Calculated properties

When orthorhombic Zr₃NbIn₂ (Cmmm, No. 65) is calculated with r2SCAN meta-GGA (remark: metallic, and in good metals electrons carry most of the heat), the bulk over shear modulus is 2.86, the longitudinal sound speed is 4.58 km/s, the transverse sound speed is 2.24 km/s, the mean sound speed is 2.51 km/s, the Debye temperature is 269 K and the minimum lattice thermal conductivity is 0.65 W/(m K).